[r2SCAN+U] CsKNpCl6 (P-31c): distance to the convex hull = 42 meV/atom, calculated density = 3.20 g cm⁻³
[r2SCAN+rVV10] PtS2Cl8 (P2_1/c, monoclinic): distance to the convex hull = 0.0 meV/atom, cohesive energy = 2.59 eV per atom, calculated density = 3.38 g cm⁻³, formation energy per atom including spin-orbit coupling = -0.519 eV per atom
[r2SCAN] HfO(SO4) (hafnium oxysulfate) (Pnma, orthorhombic): distance to the convex hull = 8 meV/atom, cohesive energy = 5.78 eV per atom, calculated density = 4.35 g cm⁻³, formation energy per atom including spin-orbit coupling = -2.420 eV per atom
[r2SCAN+U] Sr2La2CuMnO8 (C2/m, monoclinic): distance to the convex hull = 7 meV/atom, calculated density = 6.26 g cm⁻³
[r2SCAN+rVV10] C10H11BrO2 (P2_1, monoclinic): distance to the convex hull = 231 meV/atom, cohesive energy = 4.74 eV per atom, calculated density = 1.79 g cm⁻³
[r2SCAN+U] Cs2PuO2Cl4 (C2/m): distance to the convex hull = 0.0 meV/atom, calculated density = 4.21 g cm⁻³
[r2SCAN+rVV10] C16H16N2O2 (P-1, triclinic): distance to the convex hull = 144 meV/atom, cohesive energy = 5.06 eV per atom, calculated density = 1.41 g cm⁻³
[r2SCAN] Cs3BaPb2F9 (P-3m1): distance to the convex hull = 40 meV/atom, cohesive energy = 4.16 eV per atom, calculated density = 5.22 g cm⁻³, formation energy per atom including spin-orbit coupling = -2.935 eV per atom
[r2SCAN] La3SbO7 (Cmcm, orthorhombic): distance to the convex hull = 5 meV/atom, cohesive energy = 6.26 eV per atom, calculated density = 6.41 g cm⁻³, formation energy per atom including spin-orbit coupling = -3.150 eV per atom
[r2SCAN+U] Sr4Y2Fe6O15 (Fmm2): distance to the convex hull = 63 meV/atom, calculated density = 5.25 g cm⁻³
[r2SCAN+U] Mn7FeO10Cl3 (Fm-3m, cubic): distance to the convex hull = 0.0 meV/atom, calculated density = 4.13 g cm⁻³
[r2SCAN+rVV10] C7H6O2S5 (P2_1, monoclinic): distance to the convex hull = 288 meV/atom, cohesive energy = 4.52 eV per atom, calculated density = 1.87 g cm⁻³
[r2SCAN+rVV10] Ba4Te3Br2 (C2/m, monoclinic): distance to the convex hull = 90 meV/atom, cohesive energy = 4.32 eV per atom, calculated density = 4.38 g cm⁻³, formation energy per atom including spin-orbit coupling = -2.166 eV per atom
[r2SCAN] CaMoO4 (I41/amd): distance to the convex hull = 43 meV/atom, cohesive energy = 5.89 eV per atom, calculated density = 3.72 g cm⁻³ [experimental value: CaMoO4 (scheelite, I41/a): density = 4.28 g/cm³]
[r2SCAN+rVV10] Rb3TmY2Se6 (C2/m, monoclinic) (remark: 4f levels left out): distance to the convex hull = 1 meV/atom, calculated density = 5.00 g cm⁻³
[r2SCAN+rVV10] Rb2TlAlAs2 (Ibam, orthorhombic): distance to the convex hull = 73 meV/atom, cohesive energy = 2.82 eV per atom, calculated density = 4.93 g cm⁻³, formation energy per atom including spin-orbit coupling = -0.496 eV per atom
[r2SCAN+U+rVV10] Mn(N2H5)Cl3·2H2O (P2_1/c, monoclinic): distance to the convex hull = 83 meV/atom, calculated density = 2.07 g cm⁻³
[r2SCAN+rVV10] C7H4N2O2 (P212121): distance to the convex hull = 547 meV/atom, cohesive energy = 5.15 eV per atom, calculated density = 1.56 g cm⁻³
[r2SCAN+rVV10] CsRbMoSe4 (P2_1/m, monoclinic): distance to the convex hull = 3 meV/atom, cohesive energy = 3.64 eV per atom, calculated density = 4.35 g cm⁻³
[r2SCAN] RaTiO3 (Pm-3m, cubic): distance to the convex hull = 28 meV/atom, cohesive energy = 6.20 eV per atom, calculated density = 8.04 g cm⁻³, formation energy per atom including spin-orbit coupling = -3.261 eV per atom
[r2SCAN+rVV10] NaInGeSe4 (I-4): distance to the convex hull = 14 meV/atom, cohesive energy = 3.36 eV per atom, calculated density = 4.54 g cm⁻³
[r2SCAN+rVV10] ZrSe2S (P21/m): distance to the convex hull = 0.0 meV/atom, cohesive energy = 4.95 eV per atom, calculated density = 5.13 g cm⁻³
[r2SCAN+rVV10] Ag2SnSeS2 (Cmc2_1, orthorhombic): distance to the convex hull = 40 meV/atom, cohesive energy = 3.39 eV per atom, calculated density = 5.26 g cm⁻³, formation energy per atom including spin-orbit coupling = -0.280 eV per atom
[r2SCAN+rVV10] Ge(NH3)2F4 (P2_1/c, monoclinic): distance to the convex hull = 0.0 meV/atom, cohesive energy = 3.81 eV per atom, calculated density = 2.60 g cm⁻³
[r2SCAN+U] Rb2NpI4Cl2 (C2/m, monoclinic): distance to the convex hull = 42 meV/atom, calculated density = 4.43 g cm⁻³
[r2SCAN] InNbO3 (R-3): distance to the convex hull = 61 meV/atom, cohesive energy = 5.76 eV per atom, calculated density = 4.80 g cm⁻³
[r2SCAN] RbClO2 (Cmcm, orthorhombic): distance to the convex hull = 357 meV/atom, cohesive energy = 2.70 eV per atom, calculated density = 3.17 g cm⁻³
[r2SCAN+rVV10] K2Pb3(CO3)3F2 (P6_3/mmc, hexagonal): distance to the convex hull = 2 meV/atom, cohesive energy = 5.11 eV per atom, calculated density = 5.51 g cm⁻³, formation energy per atom including spin-orbit coupling = -1.809 eV per atom
[r2SCAN+rVV10] Tl3Ce2PrS6 (C2/m) (remark: 4f levels left out): distance to the convex hull = 0.0 meV/atom, calculated density = 6.04 g cm⁻³, net moment μ_net not counting the praseodymium 4f electrons = 2 μB per formula unit
[r2SCAN+U] PbU4O12 (C2/m, monoclinic): distance to the convex hull = 47 meV/atom, calculated density = 7.63 g cm⁻³
[r2SCAN+U+rVV10] VHBr4 (C2/c, monoclinic): distance to the convex hull = 52 meV/atom, calculated density = 3.58 g cm⁻³
[r2SCAN] YAlCO (P6_3mc, hexagonal): distance to the convex hull = 23 meV/atom, cohesive energy = 6.38 eV per atom, calculated density = 4.46 g cm⁻³